DFT results

Task: estimate the DFT (r2SCAN) result for La$_{2}$Pd$_{4}$ZnSn$_{3}$ (P$\bar{4}$m2).
Answer: electrons per atom (filled shells, Zn 3d) 10, band centre from the Fermi level (filled shells, Zn 3d) -7.33 eV, electrons per atom (filled shells, Sn 5s) 1.4, band centre from the Fermi level (filled shells, Sn 5s) -7.73 eV, electrons per atom (filled shells, Sn 5p) 2.9 and band centre from the Fermi level (filled shells, Sn 5p) -2.70 eV

Task: estimate the DFT (r2SCAN) result for the (Nb_Pt + Pt_Nb) defect complex in A15 Nb$_{3}$Pt (Pm$\bar{3}$n) (charge: 0).
Answer: energy to exchange two nearby atoms 0.65 eV